Simulation summary

LaVO2S (P4/mmm) by PET-OMat-S (machine-learned potential) => volume of the unit cell 77.31 Å³, number of atoms in the cell 5
InGa3Se4 (P3m1) by PBE+rVV10L => cell volume 212.6 Å³, number of formula units Z 1
SnGe (P6_3/mmc) by PET-MAD-S 1.6 (machine-learned potential) (remark: doubtful: it relaxed to a cell whose proportions differ from the given one's by over 8%) => unit cell volume 98.17 Å³, number of atoms in the cell 4, volume per atom 24.54 Å³
Hf2AuB3 (P-3m1) by DFT-r2SCAN => unit cell volume (Z = 2) 146.8 Å³
CsCr5Te2Se6 (C2/m) by DFT-PBE => conventional cell volume (28 atoms) 678.4 Å³
La3Pd3GaP2 (P63/mmc) by DFT-r2SCAN => cell volume V 394.7 Å³, number of formula units Z 2
ZrCoGa2 (Cmcm) by MACE-MPA-0 (machine-learned potential) => cell volume V 245.8 Å³, number of formula units Z 4
Sr2ZnCd3Ge2Si2 (C2) by PET-OMAD-S (machine-learned potential) => volume of the conventional unit cell 431.7 Å³, number of formula units Z 2
MoNb2CN2 (I4/mmm) by HISS => volume of the unit cell 125.9 Å³, number of atoms in the cell 12
ReIr (Pmma) by DFT-r2SCAN => cell volume V (4 atoms) 57.12 Å³
B2 TiRh (Pm-3m) by DFT-r2SCAN => conventional cell volume (2 atoms) 29.52 Å³
CdZn4O5 (R3m) by DFT-PBEsol => unit-cell volume (hexagonal axes) 378.8 Å³, number of formula units Z 3